With r²SCAN+rVV10, we obtain for Sn(100) on Al2O3(100) (β-gallia structure) (remark: this method failed a lab check: a work of adhesion's change between two substrates) an ideal work of separation of 0.350 J m-2 and a work of adhesion (capped at twice the metal surface energy) of 0.354 J m-2. Experiment gives Sn on Al2O3 a work of adhesion of 0.204 J/m² (liquid metal, at metal's melting point). With r²SCAN+rVV10, we obtain for a NbIr(110)/FeSi(100) stack (remark: this method failed a lab check: work of separation) an ideal work of separation of 4.91 J m-2. Calculations on F-43m ZnS(110) on F-43m BN(110) with r²SCAN+rVV10 yield an ideal work of separation of 0.210 J m-2, a shortest interatomic distance across the interface of 2.05 Å and an interface dipole of -0.304 eV. Calculations on a Cu3TaS4(110)/SbI3(01-12) stack with r²SCAN+rVV10 yield an ideal work of separation of 0.598 J m-2, a shortest interatomic distance across the interface of 2.48 Å and an interface dipole of 0.203 eV. With r²SCAN+rVV10, we obtain for a MgO2H2(0001)/CaMg2N2(0001) stack an ideal work of separation of 1.31 J m-2, a shortest interatomic distance across the interface of 1.04 Å and an interface dipole of -1.10 eV. With r²SCAN+rVV10, we obtain for a MgS(100)/AlInP2(001) [zincblende (100)] stack an ideal work of separation of 0.489 J m-2, a shortest interatomic distance across the interface of 2.63 Å and an interface dipole of -0.528 eV. Calculations on a SrHg(110)/NiAl(110) stack with r²SCAN+rVV10 yield an ideal work of separation of 1.89 J m-2, a shortest interatomic distance across the interface of 2.83 Å and a work function of SrHg minus that of NiAl of -2.11 eV. Calculations on Imm2 Cu2GeTe3(121) on P63/mmc Na3Sb(0001), fit 2 with r²SCAN+rVV10 (remark: this method failed a lab check: work of separation) yield an ideal work of separation of 0.749 J m-2. Calculations on Pnma Bi2S3(100) on P-4m2 HgCdTe2(100) [zincblende (110)] with r²SCAN+rVV10 yield an ideal work of separation of 0.23 J m-2, a shortest interatomic distance across the interface of 2.69 Å and an interface dipole of -0.04 eV. Calculations on an AlP(111)A/hexagonal ZnS(0001)B stack with r²SCAN+rVV10 yield an ideal work of separation of 2.50 J m-2, a shortest interatomic distance across the interface of 2.26 Å and an interface dipole of -0.622 eV. Calculations on a Li(100)/WSi2(001) stack, coincidence cell 2 with r²SCAN+rVV10 yield an ideal work of separation of 2.14 J m-2, a shortest interatomic distance across the interface of 2.39 Å and a work function of Li minus that of WSi2 of -1.51 eV. With r²SCAN+rVV10, we obtain for Al(111) on YF3(111) (β-YF3 structure) (remark: this method failed a lab check: a work of adhesion's change between two substrates) an ideal work of separation of 0.50 J m-2, a work of adhesion (capped at twice the metal surface energy) of 0.50 J m-2 and a wetting angle θ of 121 deg. Calculations on a cubic CdS(110)/ScAl3N4(010) [wurtzite (11-20)] stack with r²SCAN+rVV10 yield an ideal work of separation of 1.00 J m-2, a shortest interatomic distance across the interface of 2.20 Å and an interface dipole of 1.03 eV. Calculations on a MnSb(10-10)/Pb2ZrTiO6(100) [perovskite (110)] stack with r²SCAN+rVV10 (remark: this method failed a lab check: work of separation) yield an ideal work of separation of 0.71 J m-2. Calculations on an YZn(110)/CaO(100) stack with r²SCAN+rVV10 (remark: this method failed a lab check: work of separation) yield an ideal work of separation of 1.08 J m-2. Calculations on a Cu(111)/Co2MnGa(111) stack, coincidence cell 2 with r²SCAN+rVV10 yield an ideal work of separation of 3.75 J m-2, a shortest interatomic distance across the interface of 2.30 Å and a work function of Cu minus that of Co2MnGa of 0.516 eV. Calculations on a Zr2N2S(0001)/InSe(0001) (P-6m2) stack with r²SCAN+rVV10 yield an ideal work of separation of 0.280 J m-2, a shortest interatomic distance across the interface of 3.34 Å and an interface dipole of 0.00485 eV. Calculations on a PbI2(0001) [4H polytype]/RbSmS2(0001) stack, coincidence cell 2 with r²SCAN+rVV10 yield an ideal work of separation of 0.197 J m-2, a shortest interatomic distance across the interface of 3.62 Å and an interface dipole of 2.04 eV. With r²SCAN+rVV10, we obtain for a Pd(111)/FePd(101) stack, coincidence cell 2 an ideal work of separation of 4.26 J m-2, a shortest interatomic distance across the interface of 2.63 Å and a work function of Pd minus that of FePd of 0.702 eV. Calculations on Ni(111)/BiOCl(001) with r²SCAN+rVV10 (remark: this method failed a lab check: a work of adhesion's change between two substrates) yield an ideal work of separation of 0.50 J m-2, a work of adhesion (capped at twice the metal surface energy) of 0.50 J m-2 and a wetting angle θ of 143 deg. With r²SCAN+rVV10, we obtain for a NbSb2(20-1)/CuMnAs(001) stack an ideal work of separation of 2.27 J m-2, a shortest interatomic distance across the interface of 2.52 Å and a work function of NbSb2 minus that of CuMnAs of 0.09 eV. Calculations on a MoN(11-20)/Ag2SO4(001) stack with r²SCAN+rVV10 (remark: this method failed a lab check: work of separation) yield an ideal work of separation of 1.97 J m-2. With r²SCAN+rVV10, we obtain for P4/nmm SrTiN2(001) on P63/mmc MoSe2(0001) an ideal work of separation of 0.515 J m-2, a shortest interatomic distance across the interface of 3.35 Å and an interface dipole of -1.42 eV. With r²SCAN+rVV10, we obtain for an Ag(111)/CuAu3(111) stack an ideal work of separation of 2.50 J m-2, a shortest interatomic distance across the interface of 2.84 Å and a work function of Ag minus that of CuAu3 of -0.558 eV. Calculations on an InP(100)/In4Se3(010) stack with r²SCAN+rVV10 yield an ideal work of separation of 0.387 J m-2, a shortest interatomic distance across the interface of 2.70 Å and an interface dipole of -0.121 eV. With r²SCAN+rVV10, we obtain for I4/mmm In(001) on F-43m YNiSb(110) (remark: this method failed a lab check: work of separation) an ideal work of separation of 1.42 J m-2. Calculations on a Pt(110)/cubic PbTiO3(110) stack, coincidence cell 4 with r²SCAN+rVV10 (remark: this method failed a lab check: work of separation) yield an ideal work of separation of 1.50 J m-2. With r²SCAN+rVV10, we obtain for a TiAl3(101)/monoclinic ZrO2(11-1) stack (remark: this method failed a lab check: work of separation) an ideal work of separation of 1.57 J m-2. Calculations on K(110)/Ni2Si(210) with r²SCAN+rVV10 yield an ideal work of separation of 1.22 J m-2, a work of adhesion (capped at twice the metal surface energy) of 0.26 J m-2, a wetting angle θ of 0 deg and an interfacial separation of 2.34 Å. Calculations on a SrAg5(0001)/ZrIr3(111) stack with r²SCAN+rVV10 yield an ideal work of separation of 2.90 J m-2, a shortest interatomic distance across the interface of 2.80 Å and a work function of SrAg5 minus that of ZrIr3 of -1.02 eV. Calculations on a Ni3Se2(10-11)/SnF3(100) stack with r²SCAN+rVV10 (remark: this method failed a lab check: work of separation) yield an ideal work of separation of 0.46 J m-2. With r²SCAN+rVV10, we obtain for a BeTe(110)/Bi2Te3(0001) stack an ideal work of separation of 0.23 J m-2, a shortest interatomic distance across the interface of 3.86 Å and an interface dipole of -0.05 eV.